Computed values

| compound | space group | method | remark | result |
|---|---|---|---|---|
| lithium barium silicide LiBa$_{2}$Si$_{3}$ | Fddd | HSE06 + spin-orbit coupling | - | S$_{c}$ (undoped, 900 K) 96 μV/K |
| Al$_{5}$Sb$_{3}$Te$_{3}$ | Pmm2 | HSE06 + spin-orbit coupling | - | intrinsic a-axis thermopower at 900 K -61 μV/K; intrinsic S$_{bb}$(900 K) -1032 μV/K; S$_{c}$ (undoped, 900 K) -657 μV/K |
| AuSbTe | C2/c | HSE06 + spin-orbit coupling | - | thermoelectric power of the undoped crystal along its lowest-resistivity direction at 300 K -116 μV/K; thermoelectric power of the undoped crystal along its lowest-resistivity direction at 600 K -131 μV/K; thermoelectric power of the undoped crystal along its lowest-resistivity direction at 900 K -124 μV/K; intrinsic Seebeck coefficient along the second most conductive axis at 300 K 208 μV/K; intrinsic Seebeck coefficient along the second most conductive axis at 600 K 76 μV/K; intrinsic Seebeck coefficient along the second most conductive axis at 900 K 26 μV/K |
| barium calcium arsenide BaCaAs$_{2}$ | P$\bar{6}$2m | r2SCAN + spin-orbit coupling | The undoped crystal's own electrons and holes change the coefficient by 10 μV/K or more up to 10¹⁹ per cm³ at 300 K, up to 10²⁰ at 600 K and up to 10²⁰ at 900 K, and the second set's often at heavier doping and lower temperature too. Those values, of which some even have their sign reversed, hang on the gap, and on giving electrons and holes the same relaxation time. r2SCAN usually makes a gap too narrow. HSE06 gives these bands a gap of 0.46 eV | intrinsic a-axis thermopower at 300 K 317 μV/K; intrinsic a-axis thermopower at 600 K 285 μV/K; intrinsic a-axis thermopower at 900 K 272 μV/K; S$_{c}$ (undoped, 300 K) -370 μV/K; S$_{c}$ (undoped, 600 K) -280 μV/K; S$_{c}$ (undoped, 900 K) -237 μV/K |
| Ag2GeTeO6 | R3 | r2SCAN + spin-orbit coupling | The undoped crystal's own electrons and holes change the coefficient by 10 μV/K or more up to 10¹⁸ per cm³ at 600 K and up to 10¹⁹ at 900 K, and the second set's often at heavier doping and lower temperature too. Those values, of which some even have their sign reversed, hang on the gap, and on giving electrons and holes the same relaxation time. r2SCAN usually makes a gap too narrow. HSE06 gives these bands a gap of 1.97 eV | intrinsic a-axis thermopower at 600 K -544 μV/K; intrinsic a-axis thermopower at 900 K -372 μV/K; S$_{c}$ (undoped, 600 K) -383 μV/K; S$_{c}$ (undoped, 900 K) -269 μV/K |
| Cu$_{2}$CdGeTe$_{4}$ | I$\bar{4}$2m | HSE06 + spin-orbit coupling | - | intrinsic a-axis thermopower at 300 K -254 μV/K; intrinsic a-axis thermopower at 600 K -154 μV/K; intrinsic a-axis thermopower at 900 K -105 μV/K; S$_{c}$ (undoped, 300 K) -144 μV/K; S$_{c}$ (undoped, 600 K) -75 μV/K; S$_{c}$ (undoped, 900 K) -32 μV/K |
| potassium yttrium copper sulfide KY$_{2}$CuS$_{4}$ | Cmcm | r2SCAN + spin-orbit coupling | The undoped crystal's own electrons and holes change the coefficient by 10 μV/K or more up to 10¹⁸ per cm³ at 900 K, and the second set's often at heavier doping and lower temperature too. Those values hang on the gap, and on giving electrons and holes the same relaxation time. r2SCAN usually makes a gap too narrow | undoped Seebeck coefficient at 600 K -393 μV/K; undoped Seebeck coefficient at 900 K -355 μV/K |
| In$_{3}$AsS$_{3}$ | Cm | r2SCAN + spin-orbit coupling | The undoped crystal's own electrons and holes change the coefficient by 10 μV/K or more up to 10¹⁹ per cm³ at 900 K, and the second set's often at heavier doping and lower temperature too. Those values hang on the gap, and on giving electrons and holes the same relaxation time. r2SCAN usually makes a gap too narrow. HSE06 gives these bands a gap of 1.25 eV | thermoelectric power of the undoped crystal along its lowest-resistivity direction at 600 K -188 μV/K; thermoelectric power of the undoped crystal along its lowest-resistivity direction at 900 K -112 μV/K; intrinsic Seebeck coefficient along the second most conductive axis at 600 K -662 μV/K; intrinsic Seebeck coefficient along the second most conductive axis at 900 K -464 μV/K; thermopower S at 600 K (undoped, direction of third-highest electrical conductivity) -604 μV/K; thermopower S at 900 K (undoped, direction of third-highest electrical conductivity) -427 μV/K |